crystal & symmetry & system & method & result \\
\hline
intermetallic VRuRh$_6$ & P4/mmm & - & DFT-r2SCAN & absorption of a small sphere in water (400 to 700 nm) 6.0 μm²/μm³; absorption of a small sphere in water (700 to 1350 nm) 1.9 μm²/μm³ \\
calcium bismuth oxide (Ca$_{10}$Bi$_4$O$_3$) & I4/mmm & (103) surface plane, a half-occupied layer of Ca termination above CaO & r2SCAN+rVV10 & work function 2.62 eV \\